{"compound": "Pnma LaAsTe (001)/C2/c MgGeO₃ (110)", "method": "r2SCAN+rVV10", "ideal work of separation (W_sep) [J m-2]": 0.73, "shortest film–substrate distance [Å]": 2.42, "interface dipole potential [eV]": 0.20}
{"compound": "P4̄2₁m BaS₃ (100)/Fm3̄m MgO (100), coincidence cell 2", "method": "r2SCAN+rVV10", "ideal work of separation (W_sep) [J m-2]": 0.342, "shortest film–substrate distance [Å]": 2.65, "interface dipole potential [eV]": 0.369}
{"compound": "I4/mmm Ba₂ZrO₄ (001)/P4₂/nmc ZrO₂ (001)", "method": "r2SCAN+rVV10", "ideal work of separation (W_sep) [J m-2]": 0.371, "shortest film–substrate distance [Å]": 2.89, "interface dipole potential [eV]": -0.687}
{"compound": "P6₃/mmc PtSb (101̄0)/P6₃/mmc PdTe (101̄0)", "method": "r2SCAN+rVV10", "ideal work of separation (W_sep) [J m-2]": 1.51, "shortest film–substrate distance [Å]": 2.77, "contact potential difference V_CPD [eV]": -0.26}
{"compound": "Pnma SrCO₃ (001)/R3̄m RbSmSe₂ (101̄4)", "method": "r2SCAN+rVV10", "ideal work of separation (W_sep) [J m-2]": 0.453, "shortest film–substrate distance [Å]": 2.47, "interface dipole potential [eV]": -1.29}
{"compound": "Pnma Ba₃GeO (010)/Pm3̄m LaAlO₃ (100)", "method": "r2SCAN+rVV10", "ideal work of separation (W_sep) [J m-2]": 2.49, "shortest film–substrate distance [Å]": 1.97, "interface dipole potential [eV]": 0.698}
{"compound": "Fm3̄m TiN (100)/C2/m As₂Te₃ (001)", "method": "r2SCAN+rVV10", "remark": "this method failed a lab check: work of separation", "ideal work of separation (W_sep) [J m-2]": 0.92}
{"compound": "F-43m ScAuSn(110) on F-43m GaAs(110)", "method": "r2SCAN+rVV10", "ideal work of separation (W_sep) [J m-2]": 1.40, "shortest film–substrate distance [Å]": 2.58, "interface dipole potential [eV]": -0.207}
{"compound": "I4₁/amd Sn (101)/P6/mmm TaB₂ (101̄1)", "method": "r2SCAN+rVV10", "ideal work of separation (W_sep) [J m-2]": 1.62, "shortest film–substrate distance [Å]": 2.40, "contact potential difference V_CPD [eV]": -0.282}
{"compound": "R-3m BaTiF6(11-20) on F-43m AlAs(110)", "method": "r2SCAN+rVV10", "ideal work of separation (W_sep) [J m-2]": 0.407, "shortest film–substrate distance [Å]": 1.71, "interface dipole potential [eV]": -0.964}
{"compound": "scheelite-type CaMoO₄ (001)/Cd (0001) interface", "method": "r2SCAN+rVV10", "remark": "this method failed a lab check: a work of adhesion's change between two substrates", "separation work [J m-2]": 0.39, "work of adhesion (lesser of the work of separation and twice the metal surface energy) [J m-2]": 0.39, "contact angle [degrees]": 99}
{"compound": "Fm3̄m NbC (100)/Fm3̄m NbN (100)", "method": "r2SCAN+rVV10", "ideal work of separation (W_sep) [J m-2]": 3.22, "shortest film–substrate distance [Å]": 2.24, "contact potential difference V_CPD [eV]": 0.430}
{"compound": "Pnma NaMgF₃ (010)/Cmce P (010)", "method": "r2SCAN+rVV10", "ideal work of separation (W_sep) [J m-2]": 0.318, "shortest film–substrate distance [Å]": 2.91, "interface dipole potential [eV]": 0.0566}
{"compound": "P3̄m1 ZrTe₂ (0001)/Fm3̄m DyH₂ (111)", "method": "r2SCAN+rVV10", "ideal work of separation (W_sep) [J m-2]": 0.95, "shortest film–substrate distance [Å]": 2.81, "contact potential difference V_CPD [eV]": 2.16}
{"compound": "molybdenum disilicide-type MoSi₂ (101)/Ga (010) interface", "method": "r2SCAN+rVV10", "separation work [J m-2]": 2.32, "work of adhesion (lesser of the work of separation and twice the metal surface energy) [J m-2]": 2.32, "contact angle [degrees]": 41, "interfacial separation [Å]": 1.72}
{"compound": "F4̄3m GaP (100)/P4₂/nmc ZrO₂ (100)", "method": "r2SCAN+rVV10", "ideal work of separation (W_sep) [J m-2]": 1.44, "shortest film–substrate distance [Å]": 1.89, "interface dipole potential [eV]": 1.49}